Q: What does rev-vdW-DF2 give for GeBi2Te4 in R-3m?
A: The volume of the conventional unit cell (hexagonal axes) is 681.8 Å³, the number of atoms in the cell is 21 and the volume per atom is 32.47 Å³.

Q: What does DFT-PBE give for BaCS3 in Pnma?
A: The volume of the conventional unit cell is 520.4 Å³ and the number of atoms in the cell is 20.

Q: What does rSCAN give for Au2AgIn in I4/mmm?
A: The volume of the conventional unit cell (Z = 2) is 147.7 Å³.

Q: What does r²SCAN+U give for NiInAlBr6 in P-1?
A: The volume of the conventional unit cell (Z = 4) is 1200 Å³.

Q: What does mBEEF give for TaTiMoPd in P4mm?
A: The volume of the conventional unit cell is 63.35 Å³, the number of formula units Z is 1 and the volume per atom is 15.84 Å³.

Task: estimate the DFT-r2SCAN result for ScCu2 in I4/mmm.
Answer: volume of the conventional unit cell (6 atoms) 88.98 Å³

Task: estimate the r²SCAN+rVV10 result for Sc3RuC4 in Immm.
Answer: volume of the conventional unit cell 182.9 Å³, number of formula units Z 2 and volume per atom 11.43 Å³

Q: What does SG4 give for Al2MoNi in Cmmm?
A: The volume of the conventional unit cell (Z = 2) is 106.6 Å³ and the volume per atom is 13.32 Å³.

Task: estimate the rev-vdW-DF2 result for CrVAs2Cl2 in P-6m2.
Answer: volume of the conventional unit cell 214.7 Å³ and number of formula units Z 2

Task: estimate the DFT-r2SCAN result for Ca3Rh8B6 in Fmmm.
Answer: volume of the conventional unit cell 909.8 Å³, number of atoms in the cell 68 and volume per atom 13.38 Å³

Q: What does SevenNet-l3i5 (machine-learned potential) give for TiWCrC3 in P3m1?
A: The volume of the conventional unit cell (6 atoms) is 58.78 Å³ and the volume per atom is 9.796 Å³.

Q: What does HISS give for CrPd2Au in P4/mmm?
A: The volume of the conventional unit cell (Z = 1) is 63.38 Å³.